According to r²SCAN, CaCu2SiP (I4mm) has a unit cell volume (Z = 2) of 156.5 Å³.
According to PET-OMat-S (machine-learned potential), AgCu4NiIn2 (Pm) has a unit cell volume (8 atoms) of 118.4 Å³.
At the GGA-PBEsol level, Ni2RhAl3 (P3m1) shows a unit cell volume (6 atoms) of 78.19 Å³.
According to GGA-PBE, Fe2CoPt2Mn3 (C2/m) has a unit cell volume of 217.0 Å³, a number of formula units Z of 2 and a volume per atom of 13.56 Å³.
At the DFT-LDA level, cubic Rh1 Ti3 (Fm-3m, no. 225) (remark: not the ground state) shows a unit cell volume of 232.5 Å³, a number of atoms in the cell of 16 and a volume per atom of 14.53 Å³.
According to GGA-PBEsol, orthorhombic Cl3 Rb1 Sr1 (Pnma, no. 62) has a unit cell volume (Z = 4) of 650.8 Å³.
According to PET-OMat-S (machine-learned potential), tetragonal Mg1 Nb2 Ru3 (P4/mmm, no. 123) has a unit cell volume (6 atoms) of 95.92 Å³.
At the r²SCAN level, hexagonal In1 O1 Ti2 (P6_3/mmc, no. 194) shows a unit cell volume (Z = 2) of 113.8 Å³.
According to PET-OMat-S (machine-learned potential), orthorhombic Ru1 Ta3 (Cmcm, no. 63) has a unit cell volume of 271.7 Å³, a number of formula units Z of 4 and a volume per atom of 16.98 Å³.
At the WC level, rhombohedral Ag1 Au1 Br6 (R-3, no. 148) (remark: doubtful: it relaxed to a cell whose proportions differ from the given one's by over 8%) shows a unit cell volume (hexagonal axes, Z = 3) of 614.1 Å³ and a volume per atom of 25.59 Å³.
According to r²SCAN, tetragonal Al2 Bi2 K1 Ru6 Ti6 (P-4m2, no. 115) has a unit cell volume of 310.9 Å³ and a number of atoms in the cell of 17.
At the MACE-MPA-0 (machine-learned potential) level, Cd4ZnS3Se2 (R3m) shows a unit cell volume (hexagonal axes) of 796.4 Å³ and a number of formula units Z of 3.
At the PET-OMat-S (machine-learned potential) level, BaInP (P3m1) shows a unit cell volume of 97.08 Å³ and a number of formula units Z of 1.
At the GGA-PBEsol level, rhombohedral In1 Sc1 Te2 (R-3m, no. 166) shows a unit cell volume (hexagonal axes, Z = 3) of 348.0 Å³ and a volume per atom of 29.00 Å³.
According to r²SCAN, triclinic Cd2B5O9At·H2O (P1, no. 1) has a unit cell volume of 219.8 Å³ and a number of atoms in the cell of 20.
At the r²SCAN level, rhombohedral Ba3 Cl1 F5 (R3m, no. 160) shows a unit cell volume (hexagonal axes, 27 atoms) of 563.5 Å³.